Simulation summary

Cu2GeS3 in Cmc21; HSE06; heat of formation: -0.4 eV/atom; vs measured: Cu2GeS3 (Cc): formation enthalpy -213.7 kJ/mol (298 K, EMF)
monoclinic TaNb₃CN in Cm; r2SCAN; heat of formation: -0.7 eV/atom
orthorhombic TiV₂Pt in Ama2; r2SCAN; heat of formation: -0.6 eV/atom
rhombohedral Sc₂Hf₂CN₃ in R3̄m; r2SCAN; heat of formation: -1.9 eV/atom
tetragonal TiWCu in P4/nmm; r2SCAN; heat of formation: -0.1 eV/atom
monoclinic ZrTa₂NiSi₄ in Pm; r2SCAN; heat of formation: -0.4 eV/atom
monoclinic Ba₄Pu₃O₁₀ in C2/m; r2SCAN+U; heat of formation: -3.3 eV/atom
CuAu-ordered copper gallium disulfide in P4̄m2; r2SCAN; heat of formation: -0.7 eV/atom
tetragonal SrCaCo₄N₄ in I422; HSE06 (remark: doubtful: it includes the strain energy of another functional's geometry); heat of formation: 0.0 eV/atom
orthorhombic SrCu₅P₂ in Immm; r2SCAN; heat of formation: -0.4 eV/atom
monoclinic Ag₂Zn₅Ga₅ in C2/m; r2SCAN; heat of formation: 0.1 eV/atom
orthorhombic La₆Y₅Mg in Immm; r2SCAN; heat of formation: 0.0 eV/atom
hexagonal K₃EuSi₂O₇ in P6₃/mmc; r2SCAN; heat of formation: -2.8 eV/atom
monoclinic Pd₃PtIn₄ in Pm; PBEsol; heat of formation: -0.5 eV/atom
monoclinic SrSiNb₂O₈ in C2/m; HSE06; heat of formation: -2.8 eV/atom
monoclinic Ca₂Te₇O₁₆ in C2; HSE06; heat of formation: -1.3 eV/atom
Ta4Pt4SiGe3 in Cm; r2SCAN+SOC; heat of formation: -0.4 eV/atom
trigonal KSbS₂ in P3̄m1; RPA@r2SCAN; heat of formation: -0.8 eV/atom
Cd4ScAlO7 in P63/mmc; SevenNet-0 (machine-learned potential); heat of formation: -1.8 eV/atom
orthorhombic CsAsSeS₅ in Pnma; r2SCAN+rVV10; heat of formation: -0.4 eV/atom
InAl3N3As in P3m1; PBEsol; heat of formation: -0.6 eV/atom
monoclinic Ir₂In₅ in C2/c; r2SCAN; heat of formation: -0.3 eV/atom
triclinic KVBr₄ in P1̄; r2SCAN+U+rVV10; heat of formation: -1.3 eV/atom
orthorhombic Sc₂Zn₃Ga₄ in Cmce; r2SCAN; heat of formation: -0.4 eV/atom